Computed values

L21 AlHfNi2 | PBEsol, fully quasi-harmonic | mean linear thermal expansion at 300 K in the full quasi-harmonic approximation by PBEsol: 11.4 10⁻⁶/K
NaCu4P2 in P42/mnm | PBEsol | mean linear thermal expansion at 300 K in the full quasi-harmonic approximation by PBEsol: 17.3 10⁻⁶/K | share of the other modes' expansion at 300 K that stiffening modes cancel, by PBEsol: 0.0 % | product of the bulk modulus at 0 K and the squared mean linear expansion at 300 K by PBEsol: 27.8 J/(m³ K²)
B12Th in Fm-3m, cubic | PBEsol | mean linear thermal expansion at 300 K in the full quasi-harmonic approximation by PBEsol: 4.2 10⁻⁶/K | share of the other modes' expansion at 300 K that stiffening modes cancel, by PBEsol: 0.0 %
PRhY in P63/mmc, hexagonal | PBEsol | mean linear thermal expansion at 300 K in the full quasi-harmonic approximation by PBEsol: 8.3 10⁻⁶/K | share of the positive part of the expansion at 300 K that modes with a negative Grüneisen parameter cancel, by PBEsol: 5 %
delafossite AgAlO2 in R-3m, rhombohedral | PBEsol | mean linear thermal expansion at 300 K in the full quasi-harmonic approximation by PBEsol: 8.2 10⁻⁶/K | share of the other modes' expansion at 300 K that stiffening modes cancel, by PBEsol: 0.0 %
CaSi2Zn2 in I4/mmm, tetragonal | PBEsol, fully quasi-harmonic | mean linear thermal expansion at 300 K in the full quasi-harmonic approximation by PBEsol: 17.4 10⁻⁶/K
TiTcRuSb in P4/nmm | PBEsol | mean linear thermal expansion at 300 K in the full quasi-harmonic approximation by PBEsol: 7.7 10⁻⁶/K | share of the positive part of the expansion at 300 K that modes with a negative Grüneisen parameter cancel, by PBEsol: 0.0 %